Simulation summary

Compound & Space group & Theory & Result \\
\hline
Y3InSe2 & Immm & r²SCAN+rVV10 & unscreened Drude plasma energy 2.88 eV; unscreened plasma energy (minimum over polarisation directions) 2.58 eV; lowest-energy plasmon 13.79 eV; solar absorptance of an opaque sample 54 %; visible light transmittance of a 10 nm film 38 %; hyperbolic spectral bandwidth Δ(ħω) 0.00 eV \\
Sc3Ni2RuGa3 & P-62m & r2SCAN & unscreened Drude plasma energy 3.38 eV; unscreened plasma energy (minimum over polarisation directions) 2.59 eV; lowest-energy plasmon 14.63 eV; solar absorptance of an opaque sample 46 %; visible light transmittance of a 10 nm film 26 %; hyperbolic spectral bandwidth Δ(ħω) 0.00 eV \\
Ca3Zn8Sn3 & Immm & r2SCAN & unscreened Drude plasma energy 4.66 eV; unscreened plasma energy (minimum over polarisation directions) 3.41 eV; lowest-energy plasmon 12.68 eV; Q_LSP (−ε′/ε″) at 633 nm 0.44; solar absorptance of an opaque sample 31 %; visible light transmittance of a 10 nm film 20 % \\
HfNiAu & I4mm & r2SCAN & unscreened Drude plasma energy 4.39 eV; unscreened plasma energy (minimum over polarisation directions) 3.62 eV; lowest-energy plasmon 12.61 eV; interband threshold energy Eib 0.48 eV; solar absorptance of an opaque sample 53 %; visible light transmittance of a 10 nm film 25 % \\